CaRh3Ge2 (Imma) was studied in r2SCAN meta-GGA, where its net magnetic moment equals 0.00 μB/formula unit.
monoclinic In₂NpBr₆ (P2₁/c) was studied in r2SCAN+U, where its net magnetic moment equals 3.00 μB/formula unit.
Within r2SCAN meta-GGA, orthorhombic K₃PtGe₄ (Pmmn) is found to have a net magnetic moment of 0.00 μB/formula unit.
Within r2SCAN meta-GGA, tetragonal K₃GeF₇ (P4/mbm) is found to have a net magnetic moment of 0.00 μB/formula unit.
orthorhombic FeCo₂Pd₅ (Cmmm) was studied in HISS (remark: another spin order may be lower), where its net magnetic moment equals 9.53 μB/formula unit.
CeCo2Zn (P63/mmc) was studied in r2SCAN meta-GGA, where its net magnetic moment equals 0.00 μB/formula unit.
Within r2SCAN meta-GGA, monoclinic Cu₂Al₂Se₃S (C2) is found to have a net magnetic moment of 0.00 μB/formula unit.
Within r2SCAN meta-GGA, Li14Mg4Cd2ZnSi7Te28 (I-4) is found to have a net magnetic moment of 0.00 μB/formula unit.